Simulation summary

## InZr$_{4}$S$_{8}$ in #216
DFT-r2SCAN results
average volume of indium atoms by Bader partitioning: 19.9 Å^3
average volume of zirconium atoms by Bader partitioning: 13.2 Å^3
average volume of sulfur atoms by Bader partitioning: 28.5 Å^3